BiS₂Sc (P3m1)
functional: r2SCAN+rVV10
work function difference ΔΦ between the two faces of the monolayer: 3.61 eV
layer thickness d (between outermost atomic centres): 5.33 Å
strain ε of the layer when freed from the bulk: 1.1 %
interlayer d-spacing of the bulk: 8.24 Å
shortest interlayer contact: 3.46 Å